First-principles data

Crystal & Symmetry & Theory & Average Bader volume per C atom [Å3] & Average Bader volume per H atom [Å3] & Average Bader volume per N atom [Å3] & Average Bader volume per I atom [Å3] \\
\hline
C2H8I3N & Pccn & r2SCAN+rVV10 & 10.4 & 5.8 & 10.2 & 47.7 \\